Computed values

HfCoGa2 (Cmcm)
functional: r2SCAN meta-GGA
cell volume (Z = 4): 238.3 Å³

rock-salt YS
functional: DFT (PBE)
cell volume (8 atoms): 168.8 Å³

AlB2-type TiB2 (P6/mmm)
functional: DFT (PBEsol)
unit cell volume (Z = 1): 25.15 Å³

Ba2CoTaO6 (#71)
functional: r2SCAN+U
volume of the conventional unit cell: 264.6 Å³
number of formula units Z: 2

MgSnP2 (#33)
functional: HSE06 hybrid DFT
conventional cell volume (Z = 4): 399.7 Å³
volume per atom: 24.98 Å³

H2ZrMoO6 (R-3)
functional: DFT (PBE)
unit-cell volume (hexagonal axes): 277.3 Å³
number of formula units Z: 3

CsCuCl3 (#194)
functional: DFT (PBEsol)
volume of the unit cell (10 atoms): 250.6 Å³
volume per atom: 25.06 Å³

GdZn2Si2 (I4/mmm)
functional: MACE-MPA-0 (machine-learned potential)
unit cell volume: 174.8 Å³
number of formula units Z: 2

Ba6Bi3N2 (I4/mmm)
functional: PET-MAD-S 1.6 (machine-learned potential)
unit-cell volume (22 atoms): 826.1 Å³

SrRu3Ir3As4 (#187)
functional: DFT (PBE)
unit cell volume: 177.4 Å³
number of formula units Z: 1

Ge5SiN8 (#6)
functional: DFT (PBEsol)
volume of the conventional unit cell (14 atoms): 168.7 Å³

Al2SeS2 (#9)
functional: HSE06 hybrid DFT
unit cell volume: 463.9 Å³
number of formula units Z: 4

CsSc20S22 (#25)
functional: DFT (PBEsol)
unit cell volume (Z = 1): 809.3 Å³
volume per atom: 18.82 Å³

Ca2Pt5Ge3 (#72)
functional: r2SCAN meta-GGA
cell volume: 750.8 Å³
number of formula units Z: 4
volume per atom: 18.77 Å³

MoGaO3 (#11)
functional: DFT (PBEsol)
remark: not the ground state
unit-cell volume: 127.0 Å³
number of atoms in the cell: 10

ZnSiPBi (#9)
functional: MACE-MPA-0 (machine-learned potential)
unit cell volume (Z = 4): 392.8 Å³